Computed values

crystal  symmetry  theory  net moment [μB/formula unit]
lithium manganese vanadium fluoride (LiMnVF6)  P42nm  r2SCAN+U  0.00
P2Ra2S6  P-3m1  r2SCAN+rVV10  0.00
Ge3O8Sn  Immm  DFT-r2SCAN  0.00
CHgN2  P21/c  r2SCAN+D4  0.00